| crystal | space group | system | method | remark | formation energy [eV per atom] | measured |
|---|---|---|---|---|---|---|
| K2SiO3 | P21/c | - | PBE+D3 | - | -2.4 | K2SiO3 (phase not stated): formation enthalpy = -365.9 kcal/mol (298 K) |
| K2InVCl6 | P-1 | - | r2SCAN+U+rVV10 | - | -1.7 | - |
| trigonal YAl2Ge2 | P-3m1, no. 164 | - | r2SCAN | - | -0.5 | - |
| ferroelectric lithium niobate | R3c, no. 161 | - | vdW-DF-cx | - | -2.7 | formation enthalpy = -1338 kJ/mol |
| triclinic Hg2B2F7 | P-1, no. 2 | - | r2SCAN+rVV10 | - | -2.5 | - |
| (Cu0.625P0.375)2O | Pn-3m, no. 224 | randomly substituted solid solution | r2SCAN | The cell didn't keep the structure that is given, since its atoms moved up to 3.6 Å from their sites and it was strained by 7%, so its values are those of a distorted form | -0.6 | - |
| orthorhombic YCoIn2 | Cmcm, no. 63 | - | HSE06 | - | -0.2 | - |
| rhombohedral CdPb3S3Se | R3m, no. 160 | - | SevenNet-0 (machine-learned potential) | - | -0.5 | - |
| tetragonal LaNi2GeSb | P4/nmm, no. 129 | - | OFR2 | doubtful: it includes the strain energy of another functional's geometry | -0.8 | - |
| cubic Os3Ge7 | Im-3m, no. 229 | - | r2SCAN | - | 0.0 | - |
| triclinic Ag2CdSiSeS3 | P1, no. 1 | - | r2SCAN | - | -0.5 | - |
| SrMgBe4N4 | P4/mcc | - | HSE06 | - | -1.0 | - |
| orthorhombic titanium monoboride | Cmcm, no. 63 | - | r2SCAN | - | -0.9 | TiB (Pnma): formation enthalpy = -160.25 kJ/mol (298 K) |
| monoclinic Fe3Co | C2/m, no. 12 | - | r2SCAN | - | -0.1 | - |
| rhombohedral calcium hafnate | R-3, no. 148 | - | LDA | doubtful: it includes the strain energy of another functional's geometry | -3.8 | CaHfO3 (Pnma): formation enthalpy = -433 kcal/mol (298 K) |
| tetragonal Tl2CdSnTe4 | I-42m, no. 121 | - | r2SCAN | - | -0.4 | - |